Task: estimate the r²SCAN+U shifted to the HSE06 gap result for Er2Co(SO4)2(TeO3)2 (P-1).
Answer: refractive index at 589 nm (at 29° from c) 1.79, refractive index at 589 nm (at 54° from b) 1.86 and refractive index at 589 nm (at 21° from a) 1.88

Q: What does mBEEF give for a nanosheet of TaW₂S₃Se₃ (Cm) (number of layers: 3) (remark: doubtful)?
A: The work function is 5.51 eV.

Task: estimate the r²SCAN+rVV10 shifted to the HSE06 gap result for the cesium potassium molybdenum selenide CsKMoSe₄ (P2₁/m).
Answer: refractive index at long wavelengths 2.51, electronic permittivity 6.29, refractive index at 589 nm 3.38, birefringence at long wavelengths 0.120, birefringence at 589 nm 0.484 and onset of direct absorption at 1 per μm 1.85 eV

Q: What does r2SCAN give for Ba2AgMoO6 (C2/m)?
A: The energy above hull is 66 meV/atom, the cohesive energy is 5.20 eV/atom and the density is 6.61 g/cm³.

Task: estimate the r2SCAN result for Ba2SrIr3O12 (Cm).
Answer: field gradient Vzz (Sr) -2.71 ×10²¹ V/m², field gradient's asymmetry (Sr) 0.26, quadrupole coupling size (Sr) 20.0 MHz and highest NQR line (Sr) 3.31 MHz

Task: estimate the r2SCAN result for intermetallic NbNiRuRh (Pmmm).
Answer: plasma frequency 5.24 eV, rms Fermi velocity 4.35 ×10⁵ m/s, resistivity times mean free path 8.83 ×10⁻¹⁶ Ω m², lowest plasma frequency 4.49 eV, highest plasma frequency 6.02 eV and resistivity times mean free path along best axis 6.43 ×10⁻¹⁶ Ω m²

Experiment gives YCuO2 (phase not stated) an optical gap of 3.5 eV.
Q: What does HISS give for 3R delafossite YCuO₂?
A: The theoretical band gap is 4.50 eV.

Task: estimate the r²SCAN+SOC result for a lithium dopant on a zinc site (site 2 of 3) in intermetallic Sr₂Au₃Zn₄Al (C222) (1 of 12 replaced).
Answer: density of states within about 0.4 eV of the Fermi level 0.409 states/eV per atom

Task: estimate the r2SCAN result for calcium pyroniobate (Cmc2₁).
Answer: highest polar longitudinal frequency 900 cm-1

Q: What does r2SCAN give for Sc2Ni3Si (P63/mmc)?
A: The resistivity rise at 300 K is 0.38 % per K, the resistivity at 77 K is 2.8 μΩ cm, the resistivity of 8nm wire along best of three axes at 300 K is 21 μΩ cm, the current weighted mean free path at 300 K is 7.5 nm, the Drude lifetime at 300 K is 20 fs and the electronic thermal conductivity by Wiedemann Franz at 300 K is 30 W/(m K).

Task: estimate the G0W0 from r²SCAN, with spin-orbit coupling where it matters, at 300 K result for Sc2TiO5 (Cmcm).
Answer: density-of-states mass of the electrons by G0W0 9.94 mₑ

Task: estimate the r²SCAN+rVV10 result for the sodium cadmium uranium selenide Na₃Cd₂USe₆ (C2/m).
Answer: formation energy -1.18 eV/atom

Q: What does r²SCAN with HSE06 band edges give for a silicon dopant on an indium site in IGZO (R3m) (growth conditions most conducive to defect formation) (remark: further charges may be stable)?
A: The formation energy with Fermi level at valence band top (charge +1) is -0.95 eV and the formation energy with Fermi level at valence band top (charge 0) is 2.03 eV.

Task: estimate the AM05 result for Sc5OsPd4 (P4/mmm).
Answer: volume 17.1 Å³/atom

Task: estimate the r²SCAN+rVV10 result for bismuth monosulfide (P3̄m1).
Answer: magnetic moment 0.00 μB/atom

Task: estimate the r²SCAN+rVV10+SOC result for a neutral Ge vacancy in Ta5BGe3 (P63/mcm) (36-atom cell, from the pure elements) (remark: doubtful: it includes the strain energy of another functional's geometry).
Answer: formation energy 2.44 eV

Q: What does mBEEF give for Pb4SbBiO (I4mm)?
A: The formation energy is -0.24 eV/atom.

Task: estimate the r²SCAN+rVV10 with HSE06 band edges result for I4/mcm CuAl2(101) on 6H SiC(10-10) (remark: this method failed a lab check: a barrier's change between two metals on one substrate).
Answer: electron barrier 1.63 eV and hole barrier 1.29 eV

Q: What does HSE06 give for PaIBr₂ (Imm2)?
A: The theoretical band gap is 1.25 eV.

Q: What does r2SCAN give for the tantalum tungsten molybdenum selenide TaWMo₂Se₈ (P6̄m2) ((0001)-plane biaxial strain: -1.5%)?
A: The theoretical band gap is 0.00 eV.

Q: What does r2SCAN give for the yttrium cobalt germanide YCo₄Ge₆ (I4̄2m)?
A: The unscreened plasma energy of free electrons is 2.75 eV, the least unscreened plasma energy over polarisations is 1.68 eV, the lowest plasmon is 18.33 eV, the sunlight absorbed by an opaque piece is 52 %, the daylight through a 10 nm film is 18 % and the width of hyperbolic range is 0.00 eV.

Task: estimate the HSE06 result for intermetallic Pd₃Hf (Pm3̄m).
Answer: theoretical band gap 0.00 eV

Task: estimate the r²SCAN+rVV10 result for the rubidium mercury sulfide Rb₆HgS₄ (P6₃mc).
Answer: spontaneous polarisation 2.0 μC/cm², switching barrier upper bound 41.8 meV/atom, polar well depth upper bound 41.8 meV/atom, ideal switching field upper bound 133 MV/cm and non-polar reference's energy above the crystal 41.8 meV/atom

Q: What does phonons at Γ and the response to a field (r²SCAN+rVV10) give for Bi₂OS₂ (P4/nmm) (temperature: 900, bands: hse06, carriers: holes, doping: 19)?
A: The static permittivity, as AMSET was given it is 136.0 and the polar phonon's effective energy is 31 meV.

Q: What does r2SCAN give for TiNbSi₂Sb₂ (P4mm)?
A: The mean interband ε2 from 800 to 2500 nm is 17.

Task: estimate the phonons alone in r²SCAN, at 300 K result for intermetallic Y₂ScCu₁₅ (P6/mmm) (spin-orbit: if heavy).
Answer: phonon-limited resistivity at 300 K in r2SCAN, with any correction for spin-orbit coupling 11.34 μΩ cm and mean free path of electrons at 300 K in r2SCAN, with any correction for spin-orbit coupling 9.4 nm

Q: What does r²SCAN with HSE06's shift give for In₂O₃-ZnO-Al₂O₃ glass (molar ratio 42:47.3:10.7) (remark: a learned potential made the glass)?
A: The refractive index at 633 nm is 2.056.

Task: estimate the r²SCAN+rVV10 result for Ba3SiBr2 (C2/m).
Answer: electron effective mass 0.40 m_e

Q: What does PBEsol give for CaC2-II (C2/c)?
A: The static dielectric constant is 9.2.

Q: What does r²SCAN + SOC give for the manganese indium chromium selenide Mn₂InCr₃Se₈ (R3̄m)?
A: The spin magnetisation is 0.70 T.

Q: What does r²SCAN+rVV10 give for the (001) surface of Sc2TiSb2S8 (C2/m)?
A: The surface ionization energy is 5.25 eV.

Task: estimate the r²SCAN+U+rVV10 result for Rb3VCl6 (C2/c).
Answer: other spins edge below the valence band top 0.84 eV and other spins edge above the conduction band bottom 1.22 eV